Calculated properties

| compound | space group | method | result |
|---|---|---|---|
| Y3HfFe8 | R3m, #160 | r²SCAN | μ_0M_s 0.86 T; degree of spin polarisation at the Fermi energy -57 % |
| LiFeP3O9 | P2_12_12_1, #19 | r2SCAN+U | μ_0M_s 0.29 T |
| Ti5Ga3 | P6_3/mcm, #193 | r²SCAN | μ_0M_s 0.16 T; degree of spin polarisation at the Fermi energy -44 % |
| Zr2VPt9 | P4/mmm, #123 | r²SCAN | μ_0M_s 0.10 T; degree of spin polarisation at the Fermi energy 33 % |